First-principles data

Task: estimate the r2SCAN result for LiYF4 in I41/a.
Answer: energy above the ground-state hull 0.0 meV per atom, E_coh per atom 5.59 eV/atom and density 4.00 g/cm3
Experiment gives LiYF4 (I41/a) a density of 3.99 g/cm³ (tetragonal, single crystal, undoped).

Q: What does r²SCAN+rVV10 give for alpha-tetraphosphorus tetrasulfide in C2/c, #15?
A: The energy above the ground-state hull is 24 meV per atom, the E_coh per atom is 3.47 eV/atom and the density is 2.26 g/cm3.
Experiment gives it a density of 2.22 g/cm³ (α, 290 K, monoclinic).

Task: estimate the r²SCAN+rVV10 result for CsKNaSb in P-3m1, #164.
Answer: energy above the ground-state hull 11 meV per atom, E_coh per atom 1.98 eV/atom, density 3.24 g/cm3 and formation enthalpy with spin-orbit coupling -0.578 eV/atom

Q: What does r²SCAN+rVV10 give for BaMn2Sb2 in I4/mmm, #139?
A: The energy above the ground-state hull is 0.0 meV per atom, the E_coh per atom is 3.69 eV/atom, the density is 5.91 g/cm3 and the formation enthalpy with spin-orbit coupling is -0.742 eV/atom.

Q: What does r2SCAN give for CsAg2F7 in C2/c?
A: The energy above the ground-state hull is 0.0 meV per atom, the E_coh per atom is 2.89 eV/atom and the density is 4.51 g/cm3.

Task: estimate the r²SCAN+rVV10 result for Ca2IBr3 in R-3m, #166.
Answer: energy above the ground-state hull 6 meV per atom, E_coh per atom 3.90 eV/atom, density 3.57 g/cm3 and formation enthalpy with spin-orbit coupling -2.172 eV/atom

Task: estimate the r²SCAN+rVV10 result for CsTlOsO4 in I-4.
Answer: energy above the ground-state hull 139 meV per atom, E_coh per atom 4.48 eV/atom, density 5.60 g/cm3 and formation enthalpy with spin-orbit coupling -1.150 eV/atom

Q: What does r2SCAN give for Sr2InO3F in P4/nmm, #129?
A: The energy above the ground-state hull is 76 meV per atom, the E_coh per atom is 5.00 eV/atom and the density is 5.38 g/cm3.